Simulation summary

1. LiSrVF6 (space group P-31c): r2SCAN+U volume of the conventional unit cell (18 atoms) 244.8 Å³
2. MoV2TaC4 (space group Pmm2): hybrid DFT (HSE06) volume of the conventional unit cell (8 atoms) 77.52 Å³, volume per atom 9.690 Å³
3. MgCd2ZnTe4 (space group P-42m): hybrid DFT (HSE06) volume of the conventional unit cell 265.9 Å³, number of formula units Z 1, volume per atom 33.24 Å³
4. Zr5TiBSb2 (space group Amm2): DFT (r2SCAN) volume of the conventional unit cell (Z = 2) 359.9 Å³, volume per atom 19.99 Å³